DFT results

orthorhombic B4H16NaY in C2221, No. 20 / r2SCAN / field gradient Vzz (Na): -0.79 ×10²¹ V/m² / field gradient's asymmetry (Na): 0.65 / quadrupole coupling size (Na): 1.99 MHz / highest NQR line (Na): 1.07 MHz / field gradient Vzz (Y): -1.47 ×10²¹ V/m² / field gradient's asymmetry (Y): 0.44
cubic C3H3LiMnO6 in P213, No. 198 / r2SCAN+U+rVV10 / field gradient Vzz (C): 3.94 ×10²¹ V/m² / field gradient's asymmetry (C): 0.40
monoclinic manganese palladium rhodium sulfide (MnPdRh2S8) in P2/m, No. 10 / r2SCAN / field gradient Vzz (Mn): 0.48 ×10²¹ V/m² / field gradient's asymmetry (Mn): 0.55 / quadrupole coupling size (Mn): 3.81 MHz / highest NQR line (Mn): 1.09 MHz / field gradient Vzz (Rh): 3.82 ×10²¹ V/m² / field gradient's asymmetry (Rh): 0.16
monoclinic H12SbTl7 in Pm, No. 6 / r2SCAN / field gradient Vzz (Sb): 4.65 ×10²¹ V/m² / field gradient's asymmetry (Sb): 0.44 / quadrupole coupling size (Sb): 61.0 MHz / highest NQR line (Sb): 17.7 MHz